| Crystal | Space group | Theory | Result |
|---|---|---|---|
| BaFe₂O₅Ra | C2 | r2SCAN+rVV10 | largest altermagnetic splitting 0.21 eV; mean altermagnetic splitting 0.058 eV; lead of the best altermagnetic order over the best other 2.6 meV per magnetic atom |
| CMnN₂ | Fdd2 | DFT (r2SCAN) | largest altermagnetic splitting 0.50 eV; mean altermagnetic splitting 0.157 eV; lead of the best altermagnetic order over the best other 12.2 meV per magnetic atom |
| Mn₂O₄Zn | I4₁/amd | r2SCAN+U | largest altermagnetic splitting 0.29 eV; mean altermagnetic splitting 0.073 eV |
| FeCl2 | Pnnm | r2SCAN+U | largest altermagnetic splitting 0.37 eV; mean altermagnetic splitting 0.061 eV; lead of the best altermagnetic order over the best other 13.5 meV per magnetic atom |
| brownmillerite-type Co₂La₂O₅ | - | r2SCAN+U | largest altermagnetic splitting 0.13 eV; mean altermagnetic splitting 0.020 eV; lead of the best altermagnetic order over the best other 6.3 meV per magnetic atom |
| GeNiO₃ | R3c | r2SCAN+U | largest altermagnetic splitting 0.18 eV; mean altermagnetic splitting 0.033 eV; lead of the best altermagnetic order over the best other 0.8 meV per magnetic atom |
| CuLiMnS₂ | I2₁2₁2₁ | DFT (r2SCAN) | largest altermagnetic splitting 0.29 eV; mean altermagnetic splitting 0.049 eV; lead of the best altermagnetic order over the best other 27.1 meV per magnetic atom |
| Mn₃S₂Se | P6̄2m | DFT (r2SCAN) | largest altermagnetic splitting 0.95 eV; mean altermagnetic splitting 0.190 eV; lead of the best altermagnetic order over the best other 36.1 meV per magnetic atom |
| FeCrI2F2 | I4122 | r2SCAN+U | largest altermagnetic splitting 0.40 eV; mean altermagnetic splitting 0.138 eV; lead of the best altermagnetic order over the best other 4.7 meV per magnetic atom |
| BrCoF | I2₁2₁2₁ | r2SCAN+U | largest altermagnetic splitting 0.38 eV; mean altermagnetic splitting 0.063 eV; lead of the best altermagnetic order over the best other 2.5 meV per magnetic atom |
| hausmannite (Mn₃O₄) | - | r2SCAN+U | largest altermagnetic splitting 0.19 eV; mean altermagnetic splitting 0.038 eV |
| Co(OH)F | Pmn21 | r2SCAN+rVV10 | largest altermagnetic splitting 0.20 eV; mean altermagnetic splitting 0.021 eV; lead of the best altermagnetic order over the best other 8.5 meV per magnetic atom |